TlCdFI2 [P21/m] / r²SCAN+rVV10 (remark: doubtful: it relaxed to a cell whose proportions differ from the given one's by over 8%) / electron effective mass: 0.66 mₑ
Ga4NPSbAs [I-4] / MN15-L (remark: doubtful) / electron effective mass: 0.19 mₑ
Zn2SnSiO6 [No. 146] / rev-vdW-DF2 / electron effective mass: 0.26 mₑ
AlS [No. 12] / r²SCAN+rVV10 / electron effective mass: 0.71 mₑ
Tl2ZnPu3O12 [C2/m] / r2SCAN meta-GGA / electron effective mass: 8.60 mₑ
LiSr3FeO6 [No. 167] / r²SCAN+U / electron effective mass: 5.90 mₑ
CsCeCdS3 [No. 63] / r²SCAN+rVV10 / electron effective mass: 21.00 mₑ
Rb4I2BrCl [No. 10] / r²SCAN+rVV10 / electron effective mass: 0.38 mₑ
YAB (YAl3B4O12) [No. 155], at 4 GPa / DFT (PBEsol) / electron effective mass: 1.85 mₑ
BaSr(CN2)Cl2 [No. 8] / r2SCAN meta-GGA / electron effective mass: 0.51 mₑ
Zn3FeCr8S16 [No. 160] / r2SCAN meta-GGA / electron effective mass: 5.60 mₑ